Simulation summary

Ir2RhLaB2 (Cmmm) was studied in r2SCAN meta-GGA, where its density of states at the Fermi level equals 0.36 per eV per atom. Within r2SCAN meta-GGA, Zn3NiCa3 (C2/m) is found to have a density of states at the Fermi level of 0.60 per eV per atom. Within HSE06 hybrid DFT, Ga_{In} in InBiO3 (R3c) (substituted fraction x = 1/8) is found to have a substitution energy of -0.50 eV. Within r2SCAN meta-GGA, BaGe2F6 (C2/c) is found to have an electric field gradient Vzz at Ba of 9.45 ×10²¹ V/m², a (Vxx − Vyy)/Vzz at the Ba site of 0.47, a magnitude of CQ(Ba) of 53.9 MHz, a highest-frequency Ba NQR line of 27.9 MHz, an electric field gradient Vzz at Ge of -19.5 ×10²¹ V/m² and a (Vxx − Vyy)/Vzz at the Ge site of 0.24. Within r2SCAN meta-GGA, Ni7B3 (P63mc) is found to have a reflectance at 450 nm of 46 %, a reflectance at 550 nm of 52 %, a reflectance at 633 nm of 56 % and a reflectance at 650 nm of 56 %. Within PET-OMat-S (machine-learned potential), Pt3Mo (Pmmn) ((100) plane strained biaxially by -1.6%) is found to have a lowest zone-center optical phonon frequency (negative if imaginary) of 78.00 1/cm. Within r2SCAN+rVV10, the InGaAs2(001) [P-4m2] [zincblende (100)]/InP(100) [F-43m] heterojunction, lattice match 2 (remark: not checked against measurements) is found to have a valence band offset Ev(InGaAs2) − Ev(InP) of 0.42 eV and a conduction band offset Ec(InGaAs2) − Ec(InP) of -0.39 eV. Zn2Si (Fm-3m) was studied in DFT-LDA (remark: without LO-TO splitting), where its highest optical phonon frequency at Γ equals 259 1/cm. Tl(0001) [P63/mmc] on top of LaGaO3(110) [Pnma] was studied in r2SCAN+rVV10, where its shortest nearest-neighbour distance across the interface equals 2.65 Å and its interfacial dipole equals 0.49 eV. Within r2SCAN meta-GGA, Nb2Ca4O9 (P-1) is found to have a conduction-band effective mass at 15° from [1−11] of 0.77 m₀ and a conduction-band effective mass at 10° from [11−1] of 1.2 m₀. Within DFT (PBEsol), GaMnGe (P4/nmm) (under +0.75% shear between [110] and [001]) is found to have an electronic DOS in a window of about ±0.2 eV centered on the Fermi energy of 0.644 states/eV per atom, a spin polarization near the Fermi level of -55.06 %, a largest single-site spin moment (m_max) of 1.771 μ_B, a strain energy of 0.208 meV atom⁻¹ and a τ_shear of 0.615 GPa. In the lab, unstrained GaMnGe (Cu2Sb type, P4/nmm) shows an ordered moment of 1.66 μB (for Mn, M(I) site). Within r2SCAN meta-GGA, LaAg3S3 (R-3) (remark: without LO-TO splitting) is found to have a highest optical phonon frequency at Γ of 288 1/cm. Within r2SCAN meta-GGA, Zn3Y2Ca2 (R-3m) is found to have a density of states at the Fermi level of 0.46 per eV per atom. Within r2SCAN meta-GGA, RhPtAl2 (P4/mmm) is found to have a (Vxx − Vyy)/Vzz at the Rh site of 0.00, an electric field gradient Vzz at Al of 0.24 ×10²¹ V/m², a (Vxx − Vyy)/Vzz at the Al site of 0.00, a magnitude of CQ(Al) of 0.843 MHz and a highest-frequency Al NQR line of 0.253 MHz. Within r2SCAN and r2SCAN+rVV10, ZnCdSe2 (Cm) (remark: signs depend on the cell's orientation) is found to have an ionic Pockels tensor component r11^ion of -0.49 pm/V, an ionic Pockels tensor component r42^ion of 0.61 pm/V, an ionic Pockels tensor component r23^ion of 0.29 pm/V, an ionic Pockels tensor component r31^ion of 0.32 pm/V, an ionic Pockels tensor component r53^ion of 0.23 pm/V and an ionic Pockels tensor component r33^ion of -0.24 pm/V. YGaCO (R-3m) (-1.5% uniaxial strain along [1-100]) was studied in DD-r2SCANH, where its calculated direct band gap equals 2.738 eV.